Simulation summary

Al3N2Sb in #156 was studied in DFT (LDA), where its volume of the unit cell (Z = 1) equals 89.26 Å³.
Within DFT (PBEsol), wurtzite zinc telluride is found to have a conventional cell volume (4 atoms) of 111.7 Å³.